First-principles data

Q: What does PBEsol give for Li2HgPbO4 (I-42m)?
A: The conventional cell volume is 210.3 Å³ and the number of atoms in the cell is 16.

Task: estimate the r2SCAN result for Th4Si3S (I4/mmm).
Answer: volume of the conventional unit cell (16 atoms) 428.0 Å³